Calculated properties

Within r2SCAN, tetragonal MnFeRhAl in P-4m2 is found to have an energy above hull of 159 meV/atom, a cohesive energy of 4.66 eV/atom, a states at Fermi level of 0.47 per eV per atom, an unenhanced Sommerfeld coefficient of 4.40 mJ/(mol K²) and a density of 7.57 g/cm³.
orthorhombic Ca3Au4In4 in Immm was studied in r2SCAN, where its energy above hull equals 14 meV/atom, its cohesive energy equals 3.36 eV/atom, its states at Fermi level equals 0.43 per eV per atom, its unenhanced Sommerfeld coefficient equals 11.1 mJ/(mol K²), its density equals 8.67 g/cm³ and its formation energy with spin-orbit coupling equals -0.694 eV/atom.
Within r2SCAN, orthorhombic CrFeB in Fmmm is found to have an energy above hull of 118 meV/atom, a cohesive energy of 4.95 eV/atom, a states at Fermi level of 0.45 per eV per atom, an unenhanced Sommerfeld coefficient of 3.21 mJ/(mol K²) and a density of 7.10 g/cm³.
monoclinic Ti3TaPd in C2/m was studied in r2SCAN, where its energy above hull equals 74 meV/atom, its cohesive energy equals 5.42 eV/atom, its states at Fermi level equals 0.81 per eV per atom, its unenhanced Sommerfeld coefficient equals 9.50 mJ/(mol K²), its density equals 8.64 g/cm³ and its formation energy with spin-orbit coupling equals -0.204 eV/atom.